First-principles data

1. hexagonal CuCeGe in P63/mmc, -1.6% isotropic strain within the (0001) plane: DFT (PBEsol) (remark: without LO-TO splitting) top zone-centre optical mode 252 1/cm
2. NaSmSe2 in R-3m: r2SCAN+rVV10 (remark: without LO-TO splitting) top zone-centre optical mode 190 1/cm